DFT-PBEsol gives cubic Ba2LuWO6 (Fm-3m) a conventional cell volume of 567.2 Å³, a number of atoms in the cell of 40 and a volume per atom of 14.18 Å³.
DFT-HSE06 predicts that trigonal Cs3ClBr2 (P-3m1) has a conventional cell volume (6 atoms) of 285.4 Å³.
DFT-HSE06 gives orthorhombic Ba2CaS3 (Immm) a conventional cell volume (12 atoms) of 355.6 Å³ and a volume per atom of 29.64 Å³.
DFT-r2SCAN predicts that CoSn-type NiIn has a conventional cell volume (Z = 3) of 102.1 Å³ and a volume per atom of 17.02 Å³.
DFT-r2SCAN gives cubic Sr3MnO (Pm-3m) a conventional cell volume of 143.7 Å³ and a number of formula units Z of 1.
DFT-PBEsol predicts that orthorhombic IrCo3 (Pmm2) has a conventional cell volume (4 atoms) of 45.81 Å³.
CAM-B3LYP gives rhombohedral ordered Al0.8Ga0.2N (R-3m) a conventional cell volume (hexagonal axes) of 251.6 Å³ and a number of atoms in the cell of 30.
rVV10 gives monoclinic ordered In0.5Ga0.5Te0.25Se0.25S0.5 (Cm) a conventional cell volume of 455.2 Å³ and a number of atoms in the cell of 16.
vdW-DF-cx predicts that tetragonal TiAu2 (I4/mmm) has a conventional cell volume (6 atoms) of 99.12 Å³ and a volume per atom of 16.52 Å³.
DFT-PBEsol predicts that trigonal ordered In0.5Ga0.5P0.5Sb0.5 (P3m1) has a conventional cell volume of 107.9 Å³, a number of atoms in the cell of 4 and a volume per atom of 26.98 Å³.
DFT-r2SCAN gives orthorhombic Ca2La2O5 (Cmcm) a conventional cell volume of 565.9 Å³ and a number of formula units Z of 4.
AM05 gives orthorhombic Ag2CdPbS2Se2 (Fmm2) a conventional cell volume (Z = 4) of 850.9 Å³ and a volume per atom of 26.59 Å³.
r2SCAN+rVV10 gives cubic La3Pd3Bi4 (I-43d) a conventional cell volume (40 atoms) of 1050 Å³.
r2SCAN+rVV10 gives hexagonal SrPtP (P-6m2) a conventional cell volume of 65.19 Å³ and a number of atoms in the cell of 3.
PET-OMAD-S (machine-learned potential) predicts that monoclinic SbPO5 (C2/c) has a conventional cell volume of 353.7 Å³ and a number of formula units Z of 4.
DFT-PBEsol predicts that monoclinic ordered LuSc1.5Ga0.5N3 (Pm) has a conventional cell volume of 139.0 Å³ and a number of atoms in the cell of 12.
r2SCAN+U gives tetragonal Rb2CaCuF6 (P4/mmm) a conventional cell volume (Z = 1) of 155.4 Å³.
DFT-r2SCAN gives orthorhombic MgZnPI (Pna21) a conventional cell volume (16 atoms) of 474.7 Å³ and a volume per atom of 29.67 Å³.
HSE06+D3(BJ) predicts that monoclinic HfSn2S4Se2 (Cm) has a conventional cell volume (18 atoms) of 409.2 Å³.
DFT-r2SCAN gives hexagonal K3Pd8Hg (P63/mmc) a conventional cell volume of 475.4 Å³, a number of atoms in the cell of 24 and a volume per atom of 19.81 Å³.
r2SCAN+rVV10 predicts that tetragonal Al2SiSe (I-42d) has a conventional cell volume (16 atoms) of 372.2 Å³.
DFT-r2SCAN gives LaNi4Si (Cmmm) a conventional cell volume (Z = 2) of 169.6 Å³.
DFT (LDA) predicts that triclinic ordered Mg0.4Zn0.6S0.2Se0.8 (P1) has a conventional cell volume of 230.2 Å³, a number of atoms in the cell of 10 and a volume per atom of 23.02 Å³.
EAM (force field) predicts that trigonal Ta5Mo (P-3m1) has a conventional cell volume of 105.2 Å³ and a number of formula units Z of 1.
r2SCAN+SOC predicts that trigonal Ta2WSiC4 (P3m1) has a conventional cell volume of 102.6 Å³ and a number of formula units Z of 1.
PBEsol+U predicts that 2H-strontium nickelate has a conventional cell volume of 113.9 Å³ and a number of formula units Z of 2.
PET-OMat-S (machine-learned potential) predicts that rutile VO2 (P42/mnm) (remark: doubtful: it relaxed to a cell whose proportions differ from the given one's by over 8%) has a conventional cell volume (Z = 2) of 61.82 Å³ and a volume per atom of 10.30 Å³.
DFT-PBEsol predicts that orthorhombic Sr2HgF6 (Immm) has a conventional cell volume (Z = 2) of 276.0 Å³ and a volume per atom of 15.33 Å³.
optB88-vdW gives monoclinic KEuGeS4 (P21) a conventional cell volume of 360.5 Å³ and a number of atoms in the cell of 14.
DFT-PBEsol predicts that rhombohedral InBiO2 (R-3m) has a conventional cell volume (hexagonal axes) of 200.4 Å³ and a number of formula units Z of 3.
r2SCAN+rVV10 predicts that trigonal K2Pb2Ge2O7 (P-3) has a conventional cell volume of 223.7 Å³, a number of formula units Z of 1 and a volume per atom of 17.21 Å³.
DFT-r2SCAN gives Lu3InO6 (R-3) a conventional cell volume (hexagonal axes) of 824.4 Å³, a number of atoms in the cell of 60 and a volume per atom of 13.74 Å³.